First-principles data

r2SCAN run on TiInNi2O6 (space group R3) (remark: another spin order may be lower) finished: magnetic moment per formula unit = 3.0 μB
HSE06 run on HfSi31 (space group I-43m) finished: total spin moment = 0.00 μB/formula unit
r2SCAN+rVV10 run on tetragonal Li2ZnSiS4 (space group I-4) finished: net magnetic moment = 0.00 μB per formula unit
r2SCAN+rVV10 run on hexagonal GaAl2BC3 (space group P63/mmc) finished: total magnetic moment = 0.00 μB/formula unit
r2SCAN run on NbRuB (space group Pmma) finished: total magnetic moment = 0.00 μB/formula unit
vdW-DF-cx run on CrSO4 (space group C2/c) (remark: other calculations of this phase find no net moment) finished: total magnetic moment = 4.00 μB per formula unit
HSE06 run on tetragonal Cs3NiO2 (space group P42/mnm) finished: total spin moment = 1.00 μB per formula unit
MS2 run on Heusler MnFe2Si (remark: other calculations of this phase find no net moment) finished: magnetic moment per formula unit = 3.00 μB